When the Si(110)/TaSi2 interface, with Mo segregated at the interface is calculated with r²SCAN with HSE06 band edges (remark: this method failed its lab check), the electron Schottky barrier is 0.48 eV and the hole Schottky barrier is 0.64 eV.
When Cd vacancy in CdS [P63mc] (site 2b at 1/3 2/3 0.25) is calculated with r²SCAN+rVV10 with HSE06 band edges (remark: further charges may be stable), the no-phonon line energy for electron trapping by the defect in charge state -1 is 0.95 eV, the Franck–Condon relaxation energy on electron trapping by the -1 charge state is 0.44 eV, the mean phonon energy E_ph for capture of an electron by the -1 charge state is 18 meV, the lower bound on the Huang–Rhys factor S for electron capture in charge state -1 is 24.0, the configuration-coordinate crossing-point barrier for electron capture by the -1 charge state is 0.15 eV and the emission peak energy for radiative electron capture in charge state -1 is 0.51 eV.
When NaYIn4S8 [R3m, #160] is calculated with DFT (r2SCAN), the density of states effective mass for electrons is 0.16 m0, the effective density of states at the conduction band edge at 300 K is 1.5e+18 cm⁻³, the energy separation to the next conduction band is 1.08 eV, the hole effective mass m_p* is 2.5 m0, the density-of-states mass m_d* for holes is 12 m0 and the 300 K effective density of valence-band states N_V is 1.1e+21 cm⁻³.
When Sr3(BO3)P [P6_3/mmc, #194] (for T = 600 K) is calculated with DFT (r2SCAN), the 100 × F_cubic/F_harmonic at classical thermal displacements is 20, the % of heat-carrying phonon scattering from 4ph processes is 12 and the off-diagonal contribution to lattice thermal conductivity in percent is 16.